r²SCAN predicts that AlPtSr (P4/nmm) has an absorption of a small sphere in water (400 to 700 nm) of 33 μm²/μm³ and an absorption of a small sphere in water (700 to 1350 nm) of 4.4 μm²/μm³.
r²SCAN predicts that Mn2Fe3Zn (P4/mmm) has an absorption of a small sphere in water (400 to 700 nm) of 15 μm²/μm³ and an absorption of a small sphere in water (700 to 1350 nm) of 4.0 μm²/μm³.
r²SCAN predicts that TiCrSi (P-62m) has an absorption of a small sphere in water (400 to 700 nm) of 10 μm²/μm³ and an absorption of a small sphere in water (700 to 1350 nm) of 3.2 μm²/μm³.
r²SCAN predicts that MnTaB₄ (P6/mmm) has an absorption of a small sphere in water (400 to 700 nm) of 16 μm²/μm³ and an absorption of a small sphere in water (700 to 1350 nm) of 6.5 μm²/μm³.
r²SCAN gives Cu₂Pt₄La₃ (C2/m) an absorption of a small sphere in water (400 to 700 nm) of 12 μm²/μm³ and an absorption of a small sphere in water (700 to 1350 nm) of 7.1 μm²/μm³.
r²SCAN gives Au₆Ag₃Pd₂ (C2/m) an absorption of a small sphere in water (400 to 700 nm) of 26 μm²/μm³ and an absorption of a small sphere in water (700 to 1350 nm) of 4.2 μm²/μm³.
r²SCAN predicts that RuCrV₂ (P4/mmm) has an absorption of a small sphere in water (400 to 700 nm) of 7.1 μm²/μm³ and an absorption of a small sphere in water (700 to 1350 nm) of 3.5 μm²/μm³.
r²SCAN predicts that Al₄Y (Imma) has an absorption of a small sphere in water (400 to 700 nm) of 8.9 μm²/μm³ and an absorption of a small sphere in water (700 to 1350 nm) of 3.1 μm²/μm³.